Calculated properties

According to DFT (r2SCAN), tetragonal Pd4AgZn5 (P4/mmm, #123) has a plasma frequency of 6.98 eV, a v_F,rms of 10.4 ×10⁵ m/s, an interconnect figure of merit ρλ of 11.3 ×10⁻¹⁶ Ω m², a plasma frequency along the direction where it is lowest of 6.24 eV, a largest principal plasma frequency of 8.27 eV and a resistivity–mean free path product along the best axis of 9.19 ×10⁻¹⁶ Ω m².
According to DFT (r2SCAN), hexagonal Y2RuIn3 (P6_3/mmc, #194) has a plasma frequency of 2.14 eV, a v_F,rms of 2.74 ×10⁵ m/s, an interconnect figure of merit ρλ of 30.9 ×10⁻¹⁶ Ω m², a plasma frequency along the direction where it is lowest of 2.06 eV, a largest principal plasma frequency of 2.19 eV and a resistivity–mean free path product along the best axis of 30.3 ×10⁻¹⁶ Ω m².
According to DFT (r2SCAN), Sc3RhInAl2Ge2 (Amm2) has a plasma frequency of 2.66 eV, a v_F,rms of 3.88 ×10⁵ m/s, an interconnect figure of merit ρλ of 28.6 ×10⁻¹⁶ Ω m², a plasma frequency along the direction where it is lowest of 2.61 eV, a largest principal plasma frequency of 2.70 eV and a resistivity–mean free path product along the best axis of 24.7 ×10⁻¹⁶ Ω m².
At the DFT (r2SCAN) level, hexagonal Y3In (P6_3/mmc, #194) shows a plasma frequency of 2.31 eV, a v_F,rms of 2.84 ×10⁵ m/s, an interconnect figure of merit ρλ of 28.9 ×10⁻¹⁶ Ω m², a plasma frequency along the direction where it is lowest of 2.22 eV, a largest principal plasma frequency of 2.49 eV and a resistivity–mean free path product along the best axis of 26.4 ×10⁻¹⁶ Ω m².
According to DFT (r2SCAN), Y2MgPt3Ge4 (P-4m2) has a plasma frequency of 4.48 eV, a v_F,rms of 7.07 ×10⁵ m/s, an interconnect figure of merit ρλ of 17.8 ×10⁻¹⁶ Ω m², a plasma frequency along the direction where it is lowest of 3.65 eV, a largest principal plasma frequency of 4.84 eV and a resistivity–mean free path product along the best axis of 15.9 ×10⁻¹⁶ Ω m².
According to DFT (r2SCAN), FePt2Sn4 (R-3m) has a plasma frequency of 4.01 eV, a v_F,rms of 5.61 ×10⁵ m/s, an interconnect figure of merit ρλ of 20.2 ×10⁻¹⁶ Ω m², a plasma frequency along the direction where it is lowest of 2.48 eV, a largest principal plasma frequency of 4.58 eV and a resistivity–mean free path product along the best axis of 15.8 ×10⁻¹⁶ Ω m².
According to r2SCAN+U, monoclinic YMn4Am3O12 (Pm, #6) has a plasma frequency of 0.19 eV, a v_F,rms of 0.88 ×10⁵ m/s, a plasma frequency along the direction where it is lowest of 0.11 eV, a largest principal plasma frequency of 0.27 eV, a resistivity–mean free path product along the best axis of 765 ×10⁻¹⁶ Ω m² and a current spin polarization of -53 %.
At the DFT (r2SCAN) level, monoclinic IrVO5 (C2/c, #15) shows a plasma frequency of 0.61 eV, a v_F,rms of 1.69 ×10⁵ m/s, an interconnect figure of merit ρλ of 272 ×10⁻¹⁶ Ω m², a plasma frequency along the direction where it is lowest of 0.26 eV, a largest principal plasma frequency of 1.00 eV and a resistivity–mean free path product along the best axis of 117 ×10⁻¹⁶ Ω m².
According to DFT (r2SCAN), tetragonal ScCu2Zn4 (I4/mmm, #139) has a plasma frequency of 5.24 eV, a v_F,rms of 6.80 ×10⁵ m/s, an interconnect figure of merit ρλ of 12.6 ×10⁻¹⁶ Ω m², a plasma frequency along the direction where it is lowest of 5.03 eV, a largest principal plasma frequency of 5.62 eV and a resistivity–mean free path product along the best axis of 11.2 ×10⁻¹⁶ Ω m².
According to DFT (r2SCAN), orthorhombic Ca3Cu2Au9 (Immm, #71) has a plasma frequency of 4.17 eV, a v_F,rms of 7.76 ×10⁵ m/s, an interconnect figure of merit ρλ of 23.7 ×10⁻¹⁶ Ω m², a plasma frequency along the direction where it is lowest of 3.70 eV, a largest principal plasma frequency of 4.59 eV and a resistivity–mean free path product along the best axis of 18.1 ×10⁻¹⁶ Ω m².
At the DFT (r2SCAN) level, CsPdHg3 (Pm-3m) shows a plasma frequency of 4.70 eV, a v_F,rms of 8.63 ×10⁵ m/s and an interconnect figure of merit ρλ of 20.9 ×10⁻¹⁶ Ω m².
According to DFT (r2SCAN), CaInGa (P-6m2) has a plasma frequency of 1.76 eV, a v_F,rms of 5.23 ×10⁵ m/s, an interconnect figure of merit ρλ of 87.7 ×10⁻¹⁶ Ω m², a plasma frequency along the direction where it is lowest of 1.19 eV, a largest principal plasma frequency of 1.98 eV and a resistivity–mean free path product along the best axis of 70.1 ×10⁻¹⁶ Ω m².
According to DFT (r2SCAN), orthorhombic Sc2ZrFeCu2Al3 (Amm2, #38) has a plasma frequency of 1.88 eV, a v_F,rms of 1.84 ×10⁵ m/s, an interconnect figure of merit ρλ of 28.3 ×10⁻¹⁶ Ω m², a plasma frequency along the direction where it is lowest of 1.74 eV, a largest principal plasma frequency of 2.07 eV and a resistivity–mean free path product along the best axis of 24.3 ×10⁻¹⁶ Ω m².
At the DFT (r2SCAN) level, orthorhombic Ca2Pd2Au (Immm, #71) shows a plasma frequency of 4.66 eV, a v_F,rms of 7.78 ×10⁵ m/s, an interconnect figure of merit ρλ of 17.9 ×10⁻¹⁶ Ω m², a plasma frequency along the direction where it is lowest of 3.98 eV, a largest principal plasma frequency of 5.25 eV and a resistivity–mean free path product along the best axis of 14.0 ×10⁻¹⁶ Ω m².
At the DFT (r2SCAN) level, NbW3 (P4/mmm) shows a plasma frequency of 6.97 eV, a v_F,rms of 9.08 ×10⁵ m/s, an interconnect figure of merit ρλ of 10.5 ×10⁻¹⁶ Ω m², a plasma frequency along the direction where it is lowest of 6.85 eV, a largest principal plasma frequency of 7.21 eV and a resistivity–mean free path product along the best axis of 9.65 ×10⁻¹⁶ Ω m².
At the DFT (r2SCAN) level, tetragonal NpIrAl4Si2 (P4/mmm, #123) shows a plasma frequency of 2.75 eV, a v_F,rms of 4.28 ×10⁵ m/s, an interconnect figure of merit ρλ of 30.1 ×10⁻¹⁶ Ω m², a plasma frequency along the direction where it is lowest of 2.35 eV, a largest principal plasma frequency of 2.94 eV and a resistivity–mean free path product along the best axis of 26.7 ×10⁻¹⁶ Ω m².